r2SCAN+U run on CeAgMnF6 [No. 163] finished: cerium site moment = 0.94 μ_B, manganese site moment = 4.27 μ_B
DFT-r2SCAN run on LaC6N9 [No. 63] finished: ν of the strongest IR band = 2235 1/cm, intensity of the strongest infrared line = 8105 km/mol, IR intensity summed over all modes = 12754 km/mol, max. polar LO freq. = 2340 1/cm
HSE06 + spin-orbit coupling run on SnS2 [No. 227], electron transport finished: Seebeck coefficient at 600 K and a carrier concentration of 1e+18 cm⁻³ = -574 μV/K, Seebeck coefficient at 600 K and a carrier concentration of 1e+19 cm⁻³ = -377 μV/K, Seebeck coefficient at 600 K and a carrier concentration of 1e+20 cm⁻³ = -189 μV/K, Seebeck coefficient at 600 K and a carrier concentration of 1e+21 cm⁻³ = -57 μV/K
r2SCAN+rVV10 with HSE06 band edges run on Ac3Si2S8I [No. 15], P-on-Si substitution, in the growth regime where the defect forms most readily (remark: further charges may be stable) finished: formation energy (E_F = E_g/2) = 0.37 eV
r2SCAN+rVV10 with HSE06 band edges run on HfS2(0001) on a Se(10-10) substrate finished: E_v(HfS2) - E_v(Se) = -1.49 eV, E_c(HfS2) - E_c(Se) = -1.22 eV
r2SCAN + spin-orbit coupling run on Zn2Sn2SbAs3 [No. 5], electron transport (remark: The undoped crystal's own electrons and holes change the coefficient by 10 μV/K or more up to 10¹⁸ per cm³ at 600 K and up to 10¹⁹ at 900 K, and the second set's often at heavier doping and lower temperature too. Those values hang on the gap, and on giving electrons and holes the same relaxation time. r2SCAN usually makes a gap too narrow. HSE06 gives these bands a gap of 0.46 eV) finished: Seebeck coefficient at 600 K and a carrier concentration of 1e+18 cm⁻³ = -126 μV/K, Seebeck coefficient at 600 K and a carrier concentration of 1e+19 cm⁻³ = -126 μV/K, Seebeck coefficient at 600 K and a carrier concentration of 1e+20 cm⁻³ = -104 μV/K
DFT-HSE06 run on BaSbF7 [No. 2] finished: calculated VBM–CBM gap = 5.7 eV
DFT-r2SCAN run on La3Mg2Ga9 [No. 71] finished: ΔH_f = -0.6 eV atom⁻¹